According to PET-OMat-S (machine-learned potential), MgZnO$_{2}$ (space group P4/mmm) has a unit cell volume (4 atoms) of 39.77 Å³. At the PBEsol+D3(BJ) level, AgAl5 (space group P-62m) shows a unit cell volume of 95.17 Å³ and a number of formula units Z of 1. At the r²SCAN level, Ac$_{2}$PdAs$_{2}$ (space group R3m) shows a unit cell volume (hexagonal axes, Z = 3) of 416.7 Å³ and a volume per atom of 27.78 Å³. According to LDA, NiAs-type AlP (space group P63/mmc) has a unit cell volume (Z = 2) of 62.52 Å³. According to LDA, Al$_{2}$SbBi (space group P$\bar{4}$m2) has a unit cell volume (4 atoms) of 118.6 Å³. According to HSE, Cd$_{3}$Au$_{3}$Ag$_{2}$ (space group C2/m) has a unit cell volume of 297.3 Å³ and a number of formula units Z of 2. According to GGA-PBEsol, MgCdZn$_{2}$Te$_{4}$ (space group P$\bar{4}$2m) has a unit cell volume (8 atoms) of 245.9 Å³. According to GGA-PBEsol, InScO$_{3}$ (space group R32) has a unit cell volume (hexagonal axes, Z = 6) of 364.6 Å³ and a volume per atom of 12.15 Å³. According to r²SCAN, Ba$_{2}$HgO$_{3}$ (space group R$\bar{3}$m) has a unit cell volume (hexagonal axes) of 409.5 Å³, a number of formula units Z of 3 and a volume per atom of 22.75 Å³. According to PET-OMat-S (machine-learned potential), RbZnF$_{3}$ (space group Pm$\bar{3}$m) has a unit cell volume (5 atoms) of 73.54 Å³. At the r²SCAN level, Ca2Fe3O7 (space group P21) shows a unit cell volume of 307.9 Å³ and a number of atoms in the cell of 24. According to r²SCAN+rVV10, YBiO2I2 (space group P4mm) has a unit cell volume of 144.6 Å³ and a number of atoms in the cell of 6. At the HSE06+D3 level, Ba(PF6)2 (space group P-4m2) shows a unit cell volume (Z = 1) of 229.0 Å³ and a volume per atom of 15.27 Å³. According to MACE-MPA-0 (machine-learned potential), Fe$_{5}$Co$_{6}$In (space group Immm) has a unit cell volume (Z = 2) of 293.8 Å³. According to GGA-PBEsol, Cs$_{2}$Rb$_{2}$ZnBi$_{2}$ (space group R$\bar{3}$m) has a unit cell volume (hexagonal axes, 21 atoms) of 1071 Å³. According to r²SCAN, Os2Be17 (space group R-3m) has a unit cell volume (hexagonal axes) of 469.7 Å³ and a number of atoms in the cell of 57.